Computed values

Compound, Space group, Method, Result
rhombohedral ordered Sn0.2Ge0.8Te0.8Se0.2, R3m, r²SCAN+rVV10 and r²SCAN, C11 96.7 GPa; C12 20.3 GPa; C13 22.2 GPa; C33 39.9 GPa; C44 33.3 GPa; C14 20.1 GPa
monoclinic Mg3Au2Ga4, C2/m, DFT (r2SCAN), C46 -11.8 GPa
double perovskite Ba2TmRuO6, -, DFT (r2SCAN), C11 313 GPa; C12 76.6 GPa; C44 77.4 GPa
triclinic Cd(H2PO3)2·H2O, P-1, r²SCAN+rVV10, C45 0.9 GPa; C46 -2.4 GPa; C56 -4.2 GPa
monoclinic CdGa2Te2Se2, C2, r²SCAN+rVV10, C46 0.5 GPa
monoclinic CaYAgSe3, P21/m, r²SCAN+rVV10, C44 23.8 GPa; C55 25.3 GPa; C66 37.9 GPa; C15 -7.9 GPa; C25 0.9 GPa; C35 3.0 GPa
rhombohedral ordered Sn0.5Ge0.5Te, R3m, r²SCAN+rVV10, C11 64.1 GPa; C12 23.1 GPa; C13 15.2 GPa; C33 28.9 GPa; C44 13.5 GPa; C14 -4.1 GPa
rhombohedral Y8CuSe4S3, R-3m, DFT (r2SCAN), C11 136 GPa; C12 45.8 GPa; C13 59.4 GPa; C33 123 GPa; C44 61.3 GPa; C14 -24.1 GPa
monoclinic CrMn3As4, P2/m, DFT (r2SCAN), C11 110 GPa; C12 32.3 GPa; C13 30.7 GPa; C22 124 GPa; C23 50.2 GPa; C33 124 GPa
cubic HfCoRhAl, F-43m, DFT (r2SCAN), C11 279 GPa; C12 135 GPa; C44 105 GPa
tetragonal Zr3Pd5, P4/mmm, DFT (r2SCAN), C11 207 GPa; C12 153 GPa; C13 113 GPa; C33 262 GPa; C44 46.5 GPa; C66 86.8 GPa
monoclinic CsCr5S8, C2/m, DFT (r2SCAN), C46 8.9 GPa